First-principles data

With r²SCAN+rVV10, we obtain for HgLaKSe3 (Cmcm, no. 63) a magnitude of CQ(La) of 27.1 MHz and a highest ν_NQR(La) of 5.68 MHz.
With r²SCAN+rVV10, we obtain for La5Ge2Bi2 (Cmce, no. 64) a magnitude of CQ(Bi) of 144 MHz and a highest ν_NQR(Bi) of 22.0 MHz.